First-principles data

r2SCAN meta-GGA gives tetragonal Fe2NbIn [P4/mmm, #123] an In 5p orbital occupancy per atom of 2.6 and a barycentre of the filled part of the In 5p band referenced to the Fermi energy of -3.32 eV.

r²SCAN+U predicts that rhombohedral CaCu3MnRu3O12 [R-3, #148] has an O 2p orbital occupancy per atom of 5.0 and a barycentre of the filled part of the O 2p band referenced to the Fermi energy of -4.68 eV.

r²SCAN+rVV10 gives tetragonal Y4Cu3Bi8 [P-4m2, #115] a Bi 6p orbital occupancy per atom of 3.5 and a barycentre of the filled part of the Bi 6p band referenced to the Fermi energy of -2.90 eV.

r2SCAN meta-GGA gives orthorhombic LaMg5Ag2 [Immm, #71] a La 5d orbital occupancy per atom of 2.6, a barycentre of the filled part of the La 5d band referenced to the Fermi energy of -1.32 eV, a La 4f orbital occupancy per atom of 0.1, a barycentre of the filled part of the La 4f band referenced to the Fermi energy of -1.08 eV, an Ag 4d orbital occupancy per atom of 9.8 and a barycentre of the filled part of the Ag 4d band referenced to the Fermi energy of -5.38 eV.

r2SCAN meta-GGA predicts that tetragonal SrZnPF [P4/nmm, #129] has a Zn 3d orbital occupancy per atom of 10, a Zn 3d-band center vs. VBM (occupied states) of -7.19 eV, a P 3p orbital occupancy per atom of 4.8, a P 3p-band center vs. VBM (occupied states) of -2.40 eV, a F 2p orbital occupancy per atom of 5.8 and a F 2p-band center vs. VBM (occupied states) of -5.86 eV.

r2SCAN meta-GGA predicts that trigonal Ca4Pd2Ag3 [P-3m1, #164] has a Pd 4d orbital occupancy per atom of 9.7, a barycentre of the filled part of the Pd 4d band referenced to the Fermi energy of -2.79 eV, an Ag 4d orbital occupancy per atom of 9.9 and a barycentre of the filled part of the Ag 4d band referenced to the Fermi energy of -5.01 eV.

r2SCAN meta-GGA predicts that tetragonal LaZn2Ge2 [I4/mmm, #139] has a La 5d orbital occupancy per atom of 2.3, a barycentre of the filled part of the La 5d band referenced to the Fermi energy of -2.79 eV, a La 4f orbital occupancy per atom of 0.2, a barycentre of the filled part of the La 4f band referenced to the Fermi energy of -1.55 eV, a Zn 3d orbital occupancy per atom of 10 and a barycentre of the filled part of the Zn 3d band referenced to the Fermi energy of -7.87 eV.

r²SCAN+rVV10 gives cotunnite (PbCl2) a Pb 6s orbital occupancy per atom of 2.0, a Pb 6s-band center vs. VBM (occupied states) of -5.91 eV, a Pb 6p orbital occupancy per atom of 1.2, a Cl 3p orbital occupancy per atom of 5.5 and a Cl 3p-band center vs. VBM (occupied states) of -1.70 eV.

r2SCAN meta-GGA gives LiAgGeF6 [P-31c] an Ag 4d orbital occupancy per atom of 10, an Ag 4d-band center vs. VBM (occupied states) of -0.54 eV, a Ge 4s orbital occupancy per atom of 0.5, a Ge 4s-band center vs. VBM (occupied states) of -9.13 eV, a Ge 4p orbital occupancy per atom of 0.7 and a Ge 4p-band center vs. VBM (occupied states) of -6.44 eV.

r2SCAN meta-GGA gives tetragonal Mg5Pd3 [I4/mcm, #140] a Pd 4d orbital occupancy per atom of 9.7 and a barycentre of the filled part of the Pd 4d band referenced to the Fermi energy of -3.11 eV.

r2SCAN meta-GGA predicts that orthorhombic LiSr2Ge3 [Fddd, #70] has a Ge 4s orbital occupancy per atom of 1.5, a barycentre of the filled part of the Ge 4s band referenced to the Fermi energy of -8.46 eV, a Ge 4p orbital occupancy per atom of 3.5 and a barycentre of the filled part of the Ge 4p band referenced to the Fermi energy of -2.35 eV.

r2SCAN meta-GGA gives tetragonal Hf2TiAl [P4/mmm, #123] a Hf 5d orbital occupancy per atom of 3.2, a barycentre of the filled part of the Hf 5d band referenced to the Fermi energy of -1.76 eV, a Ti 3d orbital occupancy per atom of 2.8, a barycentre of the filled part of the Ti 3d band referenced to the Fermi energy of -1.29 eV, an Al 3p orbital occupancy per atom of 2.4 and a barycentre of the filled part of the Al 3p band referenced to the Fermi energy of -2.63 eV.

r2SCAN meta-GGA predicts that TmZnSn2 [P4/nmm] has a Sn 5p orbital occupancy per atom of 2.9 and a barycentre of the filled part of the Sn 5p band referenced to the Fermi energy of -2.89 eV.

r2SCAN meta-GGA predicts that orthorhombic Ba2Au2Sn3 [Cmcm, #63] has a Ba 5p orbital occupancy per atom of 6.0, a barycentre of the filled part of the Ba 5p band referenced to the Fermi energy of -13.60 eV, an Au 5d orbital occupancy per atom of 9.7, a barycentre of the filled part of the Au 5d band referenced to the Fermi energy of -4.16 eV, a Sn 5s orbital occupancy per atom of 1.6 and a barycentre of the filled part of the Sn 5s band referenced to the Fermi energy of -7.10 eV.

r2SCAN meta-GGA predicts that tetragonal LaRu2As2 [I4/mmm, #139] has an As 4s orbital occupancy per atom of 1.5, a barycentre of the filled part of the As 4s band referenced to the Fermi energy of -12.18 eV, an As 4p orbital occupancy per atom of 3.4 and a barycentre of the filled part of the As 4p band referenced to the Fermi energy of -4.60 eV.

r²SCAN+rVV10 gives orthorhombic Ca3Rh [Cmcm, #63] a Rh 4d orbital occupancy per atom of 9.1 and a barycentre of the filled part of the Rh 4d band referenced to the Fermi energy of -1.79 eV.

r²SCAN+U+rVV10 gives CuMnBr6 [C2/m] a Cu 3d orbital occupancy per atom of 9.5, a Cu 3d-band center vs. VBM (occupied states) of -3.56 eV, a Mn 3d orbital occupancy per atom of 5.2, a Mn 3d-band center vs. VBM (occupied states) of -4.24 eV, a Br 4p orbital occupancy per atom of 5.3 and a Br 4p-band center vs. VBM (occupied states) of -2.05 eV.

r2SCAN meta-GGA gives Hf2V4Al3C3 [C2/c] a C 2p orbital occupancy per atom of 3.3 and a barycentre of the filled part of the C 2p band referenced to the Fermi energy of -4.26 eV.

r2SCAN meta-GGA gives rhombohedral RhRuF6 [R-3, #148] a Rh 4d orbital occupancy per atom of 7.1, a Rh 4d-band center vs. VBM (occupied states) of -2.58 eV, a Ru 4d orbital occupancy per atom of 6.0, a Ru 4d-band center vs. VBM (occupied states) of -2.50 eV, a F 2p orbital occupancy per atom of 5.5 and a F 2p-band center vs. VBM (occupied states) of -5.67 eV.

r²SCAN+U predicts that orthorhombic ZnNiGeO4 [Cmcm, #63] has a Zn 3d orbital occupancy per atom of 9.9, a Zn 3d-band center vs. VBM (occupied states) of -4.80 eV, a Ni 3d orbital occupancy per atom of 8.2, a Ni 3d-band center vs. VBM (occupied states) of -2.42 eV, a Ge 4s orbital occupancy per atom of 0.5 and a Ge 4s-band center vs. VBM (occupied states) of -7.60 eV.

r2SCAN meta-GGA predicts that hexagonal Ti6PtSe2 [P-62m, #189] has a Ti 3d orbital occupancy per atom of 3.0, a barycentre of the filled part of the Ti 3d band referenced to the Fermi energy of -1.77 eV, a Pt 5d orbital occupancy per atom of 8.7, a barycentre of the filled part of the Pt 5d band referenced to the Fermi energy of -4.77 eV, a Se 4p orbital occupancy per atom of 4.5 and a barycentre of the filled part of the Se 4p band referenced to the Fermi energy of -5.91 eV.

r2SCAN meta-GGA gives tetragonal FeNi2RhN [P4/mmm, #123] a N 2p orbital occupancy per atom of 4.4 and a barycentre of the filled part of the N 2p band referenced to the Fermi energy of -6.51 eV.

r2SCAN meta-GGA gives tetragonal BaZnIn3 [I4mm, #107] a Ba 5p orbital occupancy per atom of 6.0, a barycentre of the filled part of the Ba 5p band referenced to the Fermi energy of -13.86 eV, a Zn 3d orbital occupancy per atom of 10, a barycentre of the filled part of the Zn 3d band referenced to the Fermi energy of -7.48 eV, an In 5s orbital occupancy per atom of 1.3 and a barycentre of the filled part of the In 5s band referenced to the Fermi energy of -5.37 eV.

r²SCAN+U gives Ca2NiAsO6 [P21/m] a Ni 3d orbital occupancy per atom of 8.1, a Ni 3d-band center vs. VBM (occupied states) of -3.25 eV, an As 4s orbital occupancy per atom of 0.6, an As 4s-band center vs. VBM (occupied states) of -9.35 eV, an As 4p orbital occupancy per atom of 1.1 and an As 4p-band center vs. VBM (occupied states) of -5.52 eV.

r²SCAN+U gives monoclinic Zn2Ni3O8 [C2/m, #12] a Zn 3d orbital occupancy per atom of 9.9, a Zn 3d-band center vs. VBM (occupied states) of -4.68 eV, a Ni 3d orbital occupancy per atom of 7.9, a Ni 3d-band center vs. VBM (occupied states) of -4.07 eV, an O 2p orbital occupancy per atom of 5.0 and an O 2p-band center vs. VBM (occupied states) of -3.43 eV.

r²SCAN+rVV10 gives monoclinic GaTe [C2/m] a Ga 4s orbital occupancy per atom of 1.2, a Ga 4s-band center vs. VBM (occupied states) of -6.62 eV, a Ga 4p orbital occupancy per atom of 1.9, a Te 5s orbital occupancy per atom of 1.7, a Te 5s-band center vs. VBM (occupied states) of -11.16 eV and a Te 5p orbital occupancy per atom of 4.2.

r²SCAN+rVV10 predicts that monoclinic NiAuBi4 [C2/c, #15] has a Bi 6p orbital occupancy per atom of 3.1 and a barycentre of the filled part of the Bi 6p band referenced to the Fermi energy of -3.36 eV.

r²SCAN+rVV10 predicts that monoclinic C12H16INO2S [P21, #4] has a C 2p orbital occupancy per atom of 2.9, a C 2p-band center vs. VBM (occupied states) of -4.36 eV, a H 1s orbital occupancy per atom of 0.7, a H 1s-band center vs. VBM (occupied states) of -4.93 eV, an O 2p orbital occupancy per atom of 4.8 and an O 2p-band center vs. VBM (occupied states) of -3.16 eV.

r2SCAN meta-GGA gives monoclinic Mg8Ga2Si [C2/m, #12] a Ga 4s orbital occupancy per atom of 1.6, a barycentre of the filled part of the Ga 4s band referenced to the Fermi energy of -6.79 eV, a Ga 4p orbital occupancy per atom of 4.0, a barycentre of the filled part of the Ga 4p band referenced to the Fermi energy of -2.68 eV, a Si 3p orbital occupancy per atom of 4.3 and a barycentre of the filled part of the Si 3p band referenced to the Fermi energy of -3.05 eV.

r2SCAN meta-GGA predicts that orthorhombic Zr6SnSb [Amm2, #38] has a Sb 5s orbital occupancy per atom of 1.5, a barycentre of the filled part of the Sb 5s band referenced to the Fermi energy of -10.38 eV, a Sb 5p orbital occupancy per atom of 3.6 and a barycentre of the filled part of the Sb 5p band referenced to the Fermi energy of -3.85 eV.

r²SCAN+rVV10 gives C12H12Cl2N2O4S [P-1] a C 2p orbital occupancy per atom of 2.7, a C 2p-band center vs. VBM (occupied states) of -4.81 eV, a H 1s orbital occupancy per atom of 0.6, a H 1s-band center vs. VBM (occupied states) of -6.51 eV, an O 2p orbital occupancy per atom of 4.9 and an O 2p-band center vs. VBM (occupied states) of -2.56 eV.

r2SCAN meta-GGA predicts that CaRuSn4 [I4/mcm] has a Ru 4d orbital occupancy per atom of 7.6, a barycentre of the filled part of the Ru 4d band referenced to the Fermi energy of -2.19 eV, a Sn 5s orbital occupancy per atom of 1.5, a barycentre of the filled part of the Sn 5s band referenced to the Fermi energy of -7.08 eV, a Sn 5p orbital occupancy per atom of 2.7 and a barycentre of the filled part of the Sn 5p band referenced to the Fermi energy of -2.99 eV.